First-principles data

Sr5Sn2P6 (Pbam), n-type carriers
functional: r²SCAN + SOC
remark: The undoped crystal's own electrons and holes change the coefficient by 10 μV/K or more up to 10¹⁸ per cm³ at 900 K, and the second set's often at heavier doping and lower temperature too. Those values hang on the gap, and on giving electrons and holes the same relaxation time. r2SCAN usually makes a gap too narrow. HSE06 gives these bands a gap of 1.02 eV
maximum power factor per unit relaxation time (PF/τ) for Seebeck magnitudes ≥ 100 μV/K at room temperature: 2.6 ×10¹⁰ W/(m K² s)
maximum power factor per unit relaxation time (PF/τ) for Seebeck magnitudes ≥ 100 μV/K at 600 K: 14 ×10¹⁰ W/(m K² s)

Cs2CeFe2O6 (R-3m)
functional: r²SCAN+U
Bader partial charge averaged over Cs sites: 0.85 e
Bader partial charge averaged over Ce sites: 2.43 e
Bader partial charge averaged over Fe sites: 1.68 e
Bader partial charge averaged over O sites: -1.25 e

Y3Bi2Te (P-3m1)
functional: r²SCAN+rVV10
electric field gradient V_zz at Bi: 2.60 ×10²¹ V/m²
(V_xx − V_yy)/V_zz at the Bi site: 0.00
modulus of the bismuth nuclear quadrupole coupling e²Qq/h: 26.5 MHz
highest nuclear quadrupole resonance frequency of bismuth: 4.42 MHz
electric field gradient V_zz at Te: -3.19 ×10²¹ V/m²
(V_xx − V_yy)/V_zz at the Te site: 0.00

EuBr2·H2O (Pnma)
functional: r²SCAN
O–H nearest-neighbor distance: 0.97 Å
Eu–O nearest-neighbor distance: 2.65 Å
H–Br nearest-neighbor distance: 2.69 Å